First-principles data

At the r²SCAN level, LaThSi3 (Cmcm) shows a net magnetic moment of 0.00 μB/atom.
According to r²SCAN+rVV10, C14H12CuN8S2 (C2/c, #15) has a net magnetic moment of 0.00 μB/atom.
According to LDA, MnTeS2 (R-3m, #166) (-1% (0001) biaxial strain) has a net magnetic moment of 0.47 μB/atom.
According to r²SCAN, MoTi2Hf (Immm, #71) has a net magnetic moment of 0.00 μB/atom.
According to r²SCAN, Zn2Pd5P (Pbam, #55) has a net magnetic moment of 0.00 μB/atom.
According to r²SCAN, Al2Mn3Si (C2/m, #12) has a net magnetic moment of 0.00 μB/atom.
At the r²SCAN level, Zn2Pd5Fe (Pbam, #55) shows a net magnetic moment of 0.00 μB/atom.
According to r²SCAN, LaScIn (P4/nmm) has a net magnetic moment of 0.00 μB/atom.